DFT results

AuSb₂ (Fm3̄m, No. 225) by DFT (PBEsol) → cell volume (Z = 4) 310.8 Å³, volume per atom 25.90 Å³
Ti3InO6 (R3) by DFT (PBE) → cell volume (hexagonal axes) 340.1 Å³, number of formula units Z 3, volume per atom 11.34 Å³
Nb2GaC MAX phase (P63/mmc) by SevenNet-l3i5 (machine-learned potential) → cell volume (Z = 2) 118.1 Å³, volume per atom 14.76 Å³
Ca₇Sb₃N₂ (I4/mmm, No. 139) by DFT (PBEsol) → cell volume 576.5 Å³, number of atoms in the cell 24, volume per atom 24.02 Å³
K₃Na₃Cu₆As₄ (Cm, No. 8) by PET-OMat-S (machine-learned potential) → cell volume (32 atoms) 730.6 Å³
EuSe₂ (I4/mcm, No. 140) by LAK → cell volume 330.6 Å³, number of formula units Z 4, volume per atom 27.55 Å³
NaPt₃B (P6/mmm, No. 191) by DFT (PBEsol) → cell volume (Z = 2) 145.8 Å³
CeRhIn₅ (P4/mmm, No. 123) by HSE06+D3 → cell volume (7 atoms) 156.2 Å³, volume per atom 22.31 Å³